Computed values

compound	space group	functional	result	expt.
potassium uranium hafnium telluride K2U2HfTe6	C2/m	r2SCAN+rVV10	magnetisation 0.17 T; spin polarisation at Fermi level 100 %	-
KPuGeS3	P2_1/m	r2SCAN+rVV10	magnetisation 0.36 T	-
iron oxide Fe3O4	Ama2	r2SCAN+U	magnetisation 0.00 T; lead of parallel spins over the best other order -172 meV per magnetic atom	Fe3O4 (magnetite, Fd-3m): saturation magnetisation 0.603 T (298 K)
barium silver chromium sulfide BaAg2CrS4	I222	r²SCAN	magnetisation 0.12 T	-